DFT (r2SCAN) predicts that Sr2Sc2O5 in Pnma has a cell volume V (36 atoms) of 519.1 Å³ and a volume per atom of 14.42 Å³.

MACE-MPA-0 (machine-learned potential) gives Bi$_4$Au$_2$YNd in P4mm a volume of the unit cell (8 atoms) of 218.3 Å³.